Simulation summary

crystal & space group & functional & B$_0$ [GPa] \\
\hline
Sr$_4$MgSb$_3$O$_{12}$ & #229 & r²SCAN & 144 \\
SrYO(BO3) & Pnma & r²SCAN & 102 \\
MgSi$_2$ & #166 & r²SCAN & 70 \\
TaTi$_2$W$_3$ & #123 & HSE06 & 225 \\
Mg$_2$InSbO$_6$ & #146 & SevenNet-0+D3(BJ) (machine-learned potential) & 154 \\
Mg5AuGa2 & Pbam & r²SCAN & 54 \\
TiRh5 & Cmmm & r²SCAN & 259 \\
ZrCo$_4$Rh & #216 & r²SCAN & 203 \\